DFT results

When Zn8MoTe7O32 (C2) is calculated with r2SCANh, the magnetic moment is 0.00 μB per formula unit.
When K3PdAu5 (P-3m1) is calculated with DFT-r2SCAN, the total magnetic moment is 0.00 μB per formula unit.
We ran DFT-HSE06 on AgNbO3 (R3c) and found that its total magnetic moment is 0.00 μB per formula unit.
We ran DFT-PBE on PaURu2 (F-43m) and found that its net moment is 0.00 μB/formula unit.
When BaSbO3 (C2/m) is calculated with DFT-r2SCAN, the total magnetic moment per formula unit is 0.00 μB.
When ZnBe7O8 (P-4m2) is calculated with DFT-r2SCAN, the magnetic moment is 0.00 μB/formula unit.
When Ti3Sn2O8 (Pbam) is calculated with DFT-r2SCAN, the net moment per formula unit is 0.00 μB.
We ran PBE0 on Ti3GeO8 (P2/m) and found that its magnetic moment is 0.00 μB/formula unit.
When NaCa3GdPd11O16 (Cm) is calculated with DFT-r2SCAN (remark: the magnetic order is undecided), the M_tot is 6.99 μB per formula unit.
We ran DFT-r2SCAN on Zr3TaRe6Zn2 (P3m1) and found that its total spin moment is 0.00 μB per formula unit.
When Zr6Cr3IrPt2 (Cmmm) is calculated with DFT-r2SCAN (remark: another spin order may be lower), the total spin moment per formula unit is 2.77 μB.
We ran HSE12 on Sr2Fe2OS2F2 (I4/mmm) (remark: other calculations of this phase find no net moment) and found that its net magnetic moment is 8.00 μB per formula unit.